K2ReI4Cl2 (space group C2/m) | hybrid DFT (HSE06) | calculated bandgap 2.21 eV
HgTl(1 1 0) (space group Pm-3m), t_film = 10.6 Å | hybrid DFT (HSE06) | calculated bandgap 0.00 eV
CuAlTiS4 (space group Imma) | hybrid DFT (HSE06) | calculated bandgap 0.33 eV
TiIrRh (space group P2/m), (1,1) superlattice | r2SCAN+SOC | calculated bandgap 0.00 eV
ZrF4 (space group P21/c) | GW (G₀W₀@r2SCAN) | calculated bandgap 9.62 eV
Ti4N (space group C2/m) | DFT (r2SCAN) | calculated bandgap 0.00 eV
H3Te2 (space group P1) | TASK | calculated bandgap 2.25 eV
Ba2AuCuAs2 (space group Amm2) | HSEsol | calculated bandgap 0.00 eV
tungsten telluride (WTe2) (space group R3m) | rev-vdW-DF2 | calculated bandgap 0.81 eV; vs measured: WTe2 (1T'): band gap = 0.06 eV (monolayer, film, epitaxial, approximate, spin-orbit gap, STS and ARPES)
PtNiZn3(0 0 1) (space group C2/c), t_film = 4.3 Å | hybrid DFT (HSE06) | calculated bandgap 0.00 eV
C14H12FeN2O6 (space group C2/c) | hybrid DFT (HSE06) | calculated bandgap 2.55 eV
La5Sn2O12 (space group C2/m) | hybrid DFT (HSE06) | calculated bandgap 0.00 eV
K2SiO2(NH2)2 (space group P21/c) | hybrid DFT (HSE06) | calculated bandgap 5.67 eV
VRuNiPt (space group Pmmm) | DFT (r2SCAN) | calculated bandgap 0.00 eV
Ti5IrZn2 (space group I4/mmm) | DFT (r2SCAN) | calculated bandgap 0.00 eV
La2AgCuO2S2 (space group P-4m2) | hybrid DFT (HSE06) | calculated bandgap 2.60 eV